Calculated properties

With r2SCAN, we obtain for cubic IrNdBa$_2$O$_6$ [Fm-3m, #225] an elastic constant (C11) of 298 GPa, an elastic constant (C12) of 69.2 GPa and an elastic constant (C44) of 40.3 GPa.
With HSE06, we obtain for the (001) surface of SrPO3F [P21/c] (6.9 Å film) a calculated band gap of 6.59 eV.
With rVV10, we obtain for rhombohedral SiBr$_3$ [R-3, #148] (at 1 GPa) a lowest optical phonon at the zone centre (negative if imaginary) of 35.01 cm⁻¹.
With SevenNet-0 (machine-learned potential), we obtain for rhombohedral Hf$_3$Ge$_2$SiN$_8$ [R3m, #160] an elastic constant C44 of 101.9 GPa, a Poisson's ratio (Hill average) of 0.304, a longitudinal speed of sound in a polycrystal of 6.513 km/s, a transverse speed of sound in a polycrystal of 3.454 km/s and an elastic Debye temperature of 509.2 K.
With r2SCAN, we obtain for cubic GaFe$_3$ [Pm-3n, #223] a colour CIELAB (L*) of 82, a colour CIELAB (a*) of -2, a colour CIELAB (b*) of 6 and a colour CIELAB (C*) of 7.
With MS-PBEl, we obtain for orthorhombic SnCdAs$_2$ [Pmn2$_1$, #31] (remark: doubtful: it includes the strain energy of another functional's geometry) an energy relative to the I-42d order of 44.55 meV/atom.
Calculations on C6H16Cl2N2O3 [P21] with r2SCAN+rVV10 yield a shear modulus of 4.2 GPa, a Young's modulus of 11.8 GPa, a Poisson ratio of 0.40, a density of 1.39 g/cm³, a hydrostatic bulk modulus of 18.7 GPa and a universal anisotropy index of 1.1.
With PBE0, we obtain for rhombohedral ordered Ge$_{0.25}$Si$_{0.75}$ [R3m, #160] (+0.8% biaxial strain in the (0001) plane) a calculated smallest direct gap of 2.292 eV.
Calculations on tetragonal Zn$_8$Pt [I4/mmm, #139] with r2SCAN yield a states at the Fermi level of 0.22 per eV per atom.
With r2SCAN+rVV10, we obtain for a hexagonal NbGe$_2$ (10-10)/orthorhombic BaTiO$_3$ (010) junction a shortest distance across of 1.89 Å and an interface dipole of 0.18 eV.
Calculations on triclinic V$_4$NaO$_{10}$ [P-1, #2] with r2SCAN+U yield an energy of formation of -2.36 eV/atom.
Calculations on YH$_2$ on β-Ga$_2$O$_3$ (100) with r2SCAN with HSE06 band edges (remark: this method failed its lab check) yield an electron barrier of -0.04 eV and a hole barrier of 4.23 eV.
With r2SCAN, we obtain for monoclinic RuTi$_4$Zr [C2/m, #12] a mean Bader basin volume (Zr) of 17.2 Å³, a mean Bader basin volume (Ti) of 14.6 Å³ and a mean Bader basin volume (Ru) of 27.8 Å³.
Calculations on a (31-2) slab of monoclinic Co$_7$Fe$_3$ [C2/m, #12] with r2SCAN+rVV10 yield a work function of 4.95 eV.
Calculations on hexagonal Rb$_2$GeSi$_3$O$_9$ [P6$_3$/m, #176] with r2SCAN yield a bulk over shear modulus of 1.54, a longitudinal sound speed of 6.65 km/s, a transverse sound speed of 3.92 km/s, a mean sound speed of 4.35 km/s, a Debye temperature of 549 K and a minimum lattice thermal conductivity of 1.4 W/(m K).
With r2SCAN, we obtain for Ti2V2Ga3 [Cmmm] a volume of 14.7 Å³/atom.
With r2SCAN+rVV10, we obtain for La2PbAt2 [P-3m1] a nearest neighbours (La–Pb) of 3.24 Å and a nearest neighbours (La–At) of 3.41 Å.
With r2SCAN, we obtain for tetragonal Ga$_4$AgPd$_3$La$_2$ [P-4m2, #115] an interband ε2 (3 eV) of 6.1 and an interband ε2 (5 eV) of 5.9.
Calculations on RbLiSO3·2H2O [Cm] with r2SCAN yield an electron density of states mass of 2.9 m_e, an effective density of conduction states at 300 K of 1.2e+20 per cm³, a distance to the next conduction band of 0.72 eV, a hole mass of 5.1 m_e, a hole density of states mass of 8.8 m_e and an effective density of valence states at 300 K of 6.5e+20 per cm³.
Calculations on TiNb2Mo3 [Cmm2] with HSE06 yield a density of states within about 0.2 eV of the Fermi level of 0.779 states/eV per atom, a shear modulus (Hill average) of 57.64 GPa, a Young's modulus (Hill average) of 158.3 GPa, a Poisson's ratio (Hill average) of 0.373, a longitudinal speed of sound in a polycrystal of 5.669 km/s and a transverse speed of sound in a polycrystal of 2.553 km/s.
Calculations on CB electrons in orthorhombic LaTe$_3$ [Cmcm, #63] with r2SCAN+SOC (remark: The undoped crystal's own electrons and holes change the coefficient by 10 μV/K or more up to 10²¹ per cm³ at 300 K, up to 10²¹ at 600 K and up to 10²¹ at 900 K, and the second set's often at heavier doping and lower temperature too. Those values hang on the overlap, and on giving electrons and holes the same relaxation time. r2SCAN can close a real gap. HSE06 gives these bands no gap) yield a Seebeck coefficient at 900 K (doping 1e+21 per cm³) of -4 μV/K.
Calculations on CB electrons in rhombohedral CaTi$_4$P$_6$O$_{24}$ [R-3, #148] with HSE06+SOC (remark: The electrons are so heavy that they may hop rather than move in bands, which the calculation assumes) yield a Seebeck coefficient at 600 K (doping 1e+18 per cm³) of -844 μV/K, a Seebeck coefficient at 600 K (doping 1e+19 per cm³) of -646 μV/K, a Seebeck coefficient at 600 K (doping 1e+20 per cm³) of -448 μV/K and a Seebeck coefficient at 600 K (doping 1e+21 per cm³) of -249 μV/K.
Calculations on monoclinic Zn$_2$Pd$_4$La$_3$ [C2/m, #12] with r2SCAN yield an absorption of a small sphere in water (400 to 700 nm) of 20 μm²/μm³ and an absorption of a small sphere in water (700 to 1350 nm) of 6.0 μm²/μm³.
With BEEF-vdW, we obtain for the (100) SrPdCuGe2 surface [I-4m2, no. 119] (6.5-Å-thick slab) a density of states within about 0.2 eV of the Fermi level of 0.656 states/eV per atom.